First-principles data

With HSE06+D3, we obtain for C10H4O2S4 (P-1) a cell volume V (Z = 2) of 535.7 Å³.
Calculations on Na2CuNbS4 (I-42m) with PET-OMat-S (machine-learned potential) yield a cell volume V of 391.9 Å³ and a number of formula units Z of 2.